{"compound": "Sn₂La₄O", "space_group": "P2₁/m", "method": "r²SCAN", "total magnetic moment [μB per formula unit]": 1.89}
{"compound": "CrRbCl₃", "space_group": "C2/c", "method": "r2SCAN+U", "total spin moment per formula unit [μB]": 0.00}
{"compound": "SnIn₂Te", "space_group": "I4̄2d", "method": "r2SCAN+rVV10", "total magnetic moment per formula unit [μB]": 0.00}
{"compound": "TaFe₃Se₅", "space_group": "Pmm2", "method": "r2SCAN+rVV10", "magnetic moment per formula unit [μB]": 0.00}
{"compound": "TiCaBaO₄", "space_group": "Cmcm", "method": "r²SCAN", "net moment [μB/formula unit]": 0.00}
{"compound": "V2FePt", "space_group": "P4/mmm", "method": "r²SCAN", "total magnetization [μB per formula unit]": 0.00}
{"compound": "Tl2SrInI6", "space_group": "R3", "method": "r2SCAN+rVV10", "total spin moment per formula unit [μB]": 0.00}
{"compound": "Ni₅Co₄Fe₄", "space_group": "I4/m", "method": "r²SCAN", "magnetic moment [μB per formula unit]": 22.5}